| Compound | Space group | Functional | LTC in the direction of easiest heat flow at 300 K from the phonon Boltzmann equation at the r2SCAN level [W/m·K] |
|---|---|---|---|
| monoclinic PoSe₂ | C2/m, No. 12 | r²SCAN+rVV10 | 3.65 |
| monoclinic Be₂Sn₂As₃P | C2, No. 5 | DFT (r2SCAN) | 26.41 |
| rhombohedral K₄HgP₂ | R3̄m, No. 166 | r²SCAN+rVV10 | 1.48 |
| trirutile ZnSb₂O₆ | - | DFT (r2SCAN) | 19.93 |